Calculated properties

Sc4PdPtCu2 (R-3m) was studied in r2SCAN meta-GGA, where its elastic constant (C11) equals 174 GPa, its elastic constant (C12) equals 89.4 GPa, its elastic constant (C13) equals 84.3 GPa, its elastic constant (C33) equals 179 GPa, its elastic constant (C44) equals 37.8 GPa and its elastic constant (C14) equals -6.6 GPa.
Within r2SCAN meta-GGA, LaV3O9 (P2_1/m) is found to have an elastic constant (C44) of 39.8 GPa, an elastic constant (C55) of 38.4 GPa, an elastic constant (C66) of 9.5 GPa, an elastic constant (C15) of -24.3 GPa, an elastic constant (C25) of -28.4 GPa and an elastic constant (C35) of -23.8 GPa.
Within r2SCAN+rVV10, Ba2CuAsO (P2_1/m) is found to have an elastic constant (C46) of -1.4 GPa.
Sr2SiO4 (P2_1/m) was studied in r2SCAN meta-GGA, where its elastic constant (C44) equals 28.8 GPa, its elastic constant (C55) equals 44.5 GPa, its elastic constant (C66) equals 19.5 GPa, its elastic constant (C15) equals -31.6 GPa, its elastic constant (C25) equals -1.2 GPa and its elastic constant (C35) equals -16.8 GPa.